Simulation summary

Crystal	Symmetry	System	Method	Remark	Result
Ta4NiGa	I422	-	r2SCAN meta-GGA	-	Fermi-level DOS including spin-orbit effects 0.87 per eV per atom
MgSn5Se6	C2/m	-	optPBE-vdW	doubtful: it includes the strain energy of another functional's geometry	heat of formation -0.58 eV/atom
PtSeS	#156	free carriers (electrons)	r2SCAN with spin–orbit coupling	The undoped crystal's own electrons and holes change the coefficient by 10 μV/K or more up to 10¹⁸ per cm³ at 300 K, up to 10¹⁹ at 600 K and up to 10²⁰ at 900 K, and the second set's often at heavier doping and lower temperature too. Those values hang on the gap, and on giving electrons and holes the same relaxation time. r2SCAN usually makes a gap too narrow. HSE06 gives these bands a gap of 0.58 eV	(PF/τ)_max (300 K, abs(S) ≥ 100 μV/K) 40 ×10¹⁰ W/(m K² s)
CrSi (chromium monosilicide)	#14	-3% [100] uniaxial strain	DFT-LDA	-	near-Fermi-level density of states (DOS, window half-width ≈ 0.2 eV) 0.628 states/eV per atom
Ni2(PO4)F	#15	-	r2SCAN+U	-	shear modulus 57 GPa; modulus of elasticity 151 GPa
Au2SiSe3	Cc	-	r2SCAN+SOC	-	orientationally averaged effective hole mass (harmonic average) 0.620 mₑ
ScGaAl2N4	Pmm2	-	LAK	-	theoretical minimum direct energy gap 3.400 eV
barium dysprosium cobalt oxide (BaDy2CoO5)	#62	-	HSE06 hybrid DFT	4f moments left out	largest unsigned sphere-projected magnetic moment among cobalt sites 2.52 Bohr magnetons
La2CoGaSn	P4/mmm	-	r2SCAN meta-GGA	-	avg. Bader charge (La) 1.27 e; avg. Bader charge (Co) -0.91 e; avg. Bader charge (Ga) -0.19 e; avg. Bader charge (Sn) -1.43 e
Cs2AgRuCl6	Fm-3m	-	r2SCAN+rVV10	-	heat of formation -1.47 eV/atom
2D heterostructure MgI2/ZrSSe	-	-	r2SCAN+rVV10 with HSE06 band edges	this method failed a lab check: barrier for holes	VBO (ZrSSe relative to MgI2) 0.437 eV
silver magnesium gallium sulfide (AgMg2GaS4)	#121	Mg_Ga center, under the most favorable growth conditions for the defect	r2SCAN with HSE06 band edges	further charges may be stable	formation energy at the VBM for charge state +1 1.90 eV; formation energy at the VBM for charge state -1 2.02 eV
gallium aluminum telluride (Ga2AlTe3)	#12	Sb_Te center	the study of a defect (r2SCAN+rVV10, against HSE06's band edges)	-	ΔH_f of the defect at E_F = E_VBM + E_g/2 in its most favorable growth limit 0.44 eV
β-Ga1.75Al0.25O3/β-Ga0.5Al1.5O3 interface, strained to β-AlGaO3 (−201)	-	-	a dielectric-dependent hybrid with spin–orbit coupling	this method failed a lab check: barrier for holes	VBO (β-Ga1.75Al0.25O3 relative to β-Ga0.5Al1.5O3) 0.386 eV
Mg(NO3)2 (magnesium nitrate)	#205	free holes	HSE06 with spin–orbit coupling	The holes are so heavy that they may hop rather than move in bands, which the calculation assumes	Seebeck coefficient at 600 K and a carrier concentration of 1e+18 cm⁻³ 956 μV/K; Seebeck coefficient at 600 K and a carrier concentration of 1e+19 cm⁻³ 758 μV/K; Seebeck coefficient at 600 K and a carrier concentration of 1e+20 cm⁻³ 560 μV/K; Seebeck coefficient at 600 K and a carrier concentration of 1e+21 cm⁻³ 361 μV/K
MgTiPd14 intermetallic	#123	-	r2SCAN meta-GGA	-	heat of formation -0.31 eV/atom